Calculated properties

| crystal | symmetry | method | result |
|---|---|---|---|
| GaSc2Sn3 | I4_1/amd | PET-MAD-S 1.6 (machine-learned potential) | volume of the conventional unit cell 531.6 Å³; number of atoms in the cell 24 |
| BiIn2LuTe4 | P2/m | PET-OMat-S (machine-learned potential) | volume of the conventional unit cell (Z = 1) 274.4 Å³ |